HSE06 gives rhombohedral RhScCa3O6 (space group R-3c) a calculated least direct gap of 4.28 eV and a calculated band gap with spin-orbit coupling of 4.25 eV.